Computed values

Crystal & Space group & Method & Volume of the conventional unit cell (4 atoms) [Å³] \\
\hline
MgCrRh2 & P4/mmm & AM05 & 55.41 \\